[r2SCAN] tetragonal HfNbAg in P4/nmm, tetragonal: unit cell volume = 113.0 Å³, number of atoms in the cell = 6